Calculated properties

According to hybrid DFT (HSE06), NaBa$_4$CuO$_4$(CO$_3$)$_2$ (space group #121) has a calculated energy gap of 2.80 eV.